Ga2SSe2 (Cc) was studied in DFT (PBEsol), where its atomic volume equals 23.5 Å³/atom.